Computed values

## CaFe2O(BO3)2 [R32], (10-11) surface, ending in half a plane of CaO2 over OB, Fe, O, O, O, Fe, OB and CaO2, from the bulk band edges
r2SCAN+U results
surface ionization energy: 5.92 eV

## Pb contact on Cd2SeTe(001)
r2SCAN results
interfacial energy: 0.29 J/m²

## chalcopyrite CuGaS2 [I-42d], N on S's site
r2SCAN with HSE06 band edges results
remark: further charges may be stable
zero-phonon line energy E_ZPL for capture of an electron by the defect with charge 0: 1.65 eV
reorganization energy for electron capture by the q = 0 defect: 0.15 eV
average phonon energy for electron capture in charge state 0: 35 meV
Huang–Rhys factor S (lower bound, electron capture, q = 0): 4.4
classical barrier for electron capture by multiphonon emission at a center of charge 0: 3.64 eV
vertical emission energy for radiative electron capture by the 0 state: 1.50 eV

## TiCoIrSn [F-43m], 119Sn Mössbauer parameters
r2SCAN results
Sn isomer shift δ (vs. CaSnO3 or SnO2): 1.08 mm/s
tin quadrupole splitting Δ: 0.00 mm/s